Calculated properties

Crystal, Space group, System, measured, Theory, Remark, Result
orthorhombic Ru2Si (100), Pnma, Ru termination above Ru and Si, -, r2SCAN, -, isotropic surface stress f (tensile positive) 1.2 N/m
Y3Pd2Zn7, R-3m, -, -, r2SCAN, -, unscreened plasma energy of the conduction electrons 4.14 eV; lowest plasmon excitation energy 12.81 eV; Q_LSP (−ε′/ε″) at 633 nm 1.2; solar absorptance of an opaque sample 31 %; fraction of daylight transmitted by a 10-nm-thick film 46 %; spectral extent of optical hyperbolicity 0.00 eV
LaY2Se4, Cmcm, -, -, r²SCAN+rVV10, -, real dielectric function ε1(633 nm) 4.4; imaginary relative permittivity (2nk) at 633 nm 1.3
orthorhombic Pb3ZnSn2Te6, Amm2, -, -, PET-OMAD-S (machine-learned potential), -, cell volume per atom 31.1 Å³/atom
tetragonal Mg2RhIn2, I41/amd, -, -, r2SCAN, -, Vzz(Mg) 1.64 ×10²¹ V/m²; EFG asymmetry parameter η at the Mg site 0.94; size of the Mg NMR quadrupolar coupling CQ 7.91 MHz; highest Mg NQR frequency 2.11 MHz; Vzz(Rh) 2.56 ×10²¹ V/m²; EFG asymmetry parameter η at the Rh site 0.00
Ag2CuAsO4, P1, -, -, r2SCAN, signs depend on the cell's orientation, electronic contribution to the electro-optic coefficient r11 24.6 pm/V; electronic contribution to the electro-optic coefficient r53 15.3 pm/V; electronic contribution to the electro-optic coefficient r62 9.29 pm/V; electronic contribution to the electro-optic coefficient r31 16.5 pm/V; electronic contribution to the electro-optic coefficient r22 -12.3 pm/V; electronic contribution to the electro-optic coefficient r42 -6.21 pm/V
trigonal Ag3O, P-31m, -, -, r2SCAN, -, room-temperature resistivity 56.0 μΩ·cm
monoclinic Cs2Sr3Br8, C2/m, -, -, r²SCAN+rVV10, -, effective electron mass in the b direction 0.39 m_0; effective electron mass at 5° to the c direction 0.43 m_0; effective mass of electrons at an angle of 5° to the normal of the (100) plane 0.46 m_0
orthorhombic Mn3Co2RuAs3, Amm2, -, -, r2SCAN, -, As 4s orbital occupancy per atom 1.6; DOS-weighted average of E − EF over occupied As 4s states -12.84 eV; As 4p orbital occupancy per atom 3.9; DOS-weighted average of E − EF over occupied As 4p states -5.23 eV
Ba2Ga3Bi2, C2/m, -, -, r²SCAN+rVV10, -, stiffness coefficient c46 -0.2 GPa
monoclinic divanadium hydride, C2/m, -, -, r2SCAN, -, weight fraction released as H2 in the first step 0.98 %
tetragonal Mg4ZnSn3, P4/mmm, -, -, r2SCAN, -, enthalpy of formation -0.06 eV atom⁻¹
HgCdTe2, Cm, -, -, r²SCAN with spin–orbit coupling, "The undoped crystal's own electrons and holes change the coefficient by 10 μV/K or more up to 10¹⁸ per cm³ at 300 K, up to 10¹⁹ at 600 K and up to 10²⁰ at 900 K, and the second set's often at heavier doping and lower temperature too. Those values, of which some even have their sign reversed, hang on the gap, and on giving electrons and holes the same relaxation time. r2SCAN usually makes a gap too narrow. HSE06 gives these bands a gap of 0.45 eV", undoped Seebeck coefficient at room temperature -172 uV/K; undoped Seebeck coefficient at 600 K -116 uV/K; undoped Seebeck coefficient at 900 K -99 uV/K
trigonal Mo2SeS3, P3m1, -, -, vdW-DF-cx, -, density ρ 5.59 g/cm³; energy above the convex hull of competing phases 6 meV per atom
orthorhombic Tb2ReC2, Pnma, -, -, r2SCAN, -, volume-normalized absorption cross section of a small nanosphere in water (400–700 nm) 16 μm²/μm³; volume-normalized absorption cross section of a small nanosphere in water (700–1350 nm) 6.6 μm²/μm³
wurtsalt ZnZrN2, P3m1, "neutral N vacancy, site 1c at 2/3 1/3 0.19, N-rich", -, r2SCAN, -, ΔEf without atomic relaxation 3.60 eV
loellingite FeAs2(001)/orthorhombic LaYO3(110) heterostructure, -, -, -, r²SCAN+rVV10 with HSE06 band edges, -, band offset VBM(FeAs2) − VBM(LaYO3) 2.80 eV; band offset CBM(FeAs2) − CBM(LaYO3) -2.23 eV
monoclinic dilithium peroxide, C2/m, "Mg_Li, 4.17% Mg", -, PBEsol, -, net spin magnetization integrated over the cell 1 μB; largest on-site spin moment 0.426 μB
zinc-blende BeS, F-43m, -, band gap = 5.5 eV, HSE06, -, theoretical Eg 4.07 eV
orthorhombic SrHgTe2, Pnnm, -, -, HSE06, -, theoretical minimum direct energy gap 2.62 eV; theoretical band gap with SOC 2.25 eV
tungstenite (tungsten disulphide), P63/mmc, B_i, -, r²SCAN+rVV10 with HSE06 band edges, further charges may be stable, no. of unpaired electrons for defect charge +2 1; no. of unpaired electrons for defect charge +1 0.00; no. of unpaired electrons for defect charge 0 1; no. of unpaired electrons for defect charge -1 0.00
TiAuGa, F-43m, "temperature: 300, bands: hse06, carriers: holes, doping: 19", -, r²SCAN's bands fitted to HSE06's (with spin-orbit coupling), -, bandgap of the input band structure (HSE06 with SOC) 0.90 eV
monoclinic GePN3, P21, -, -, r2SCAN, -, vibrational contribution to the free energy at 50 K 104 meV per atom; vibrational contribution to the free energy at 100 K 104 meV per atom; vibrational contribution to the free energy at 200 K 99 meV per atom; vibrational contribution to the free energy at 298 K 89 meV per atom; vibrational contribution to the free energy at 600 K 29 meV per atom; vibrational contribution to the free energy at 1000 K -99 meV per atom
Al2TaC3, P-3m1, "+2% biaxial strain in the (10-10) plane, other dimensions held", -, HSE06, -, theoretical Eg 0.00 eV